[PBEsol+DMFT at 600 K with a fixed double counting] monoclinic iron gallium silicide Fe5Ga2Si (space group C2/m), double counting: fixed, bands: pbesol, kelvin: 600: magnetic-ion contribution to the states at the poorer edge of the DMFT gap (0 if there is no gap or a wide band sets it) = 0.00 %
[rSCAN] cubic intermetallic Ir2MgGa (space group Fm-3m): calculated VBM–CBM gap = 0.00 eV
[r2SCAN+rVV10] monoclinic C5H5F3N2O3 (space group P21/c): formation energy per atom = -0.86 eV per atom
[r2SCANh] triclinic Bi8Ga16SeS31 (space group P1): volume = 25.0 Å³ per atom
[r2SCAN] tetragonal yttrium titanium germanide YTiGe (space group I4/mmm): vibrational Helmholtz free energy at 50 K = 30 meV per atom, vibrational Helmholtz free energy at 100 K = 27 meV per atom, vibrational Helmholtz free energy at 200 K = 9 meV per atom, vibrational Helmholtz free energy at 298 K = -19 meV per atom, vibrational Helmholtz free energy at 600 K = -151 meV per atom, vibrational Helmholtz free energy at 1000 K = -385 meV per atom
[r2SCAN+U] tetragonal copper gallium chromium oxide CuGaCrO4 (space group P4122): magnetic moment at the Cu site = -0.63 μ_B, magnetic moment at the Cr site = 2.39 μ_B
[HSE06] rhombohedral gold vanadium oxide AuVO3 (space group R-3): calculated VBM–CBM gap = 1.56 eV
[r2SCAN] tetragonal molybdenum manganese iron boride Mo2MnFe5B2 (space group P4/mbm): mean atoms-in-molecules (AIM) basin volume for Mo = 13.8 Å3, mean atoms-in-molecules (AIM) basin volume for Mn = 11.1 Å3, mean atoms-in-molecules (AIM) basin volume for Fe = 10.6 Å3, mean atoms-in-molecules (AIM) basin volume for B = 8.2 Å3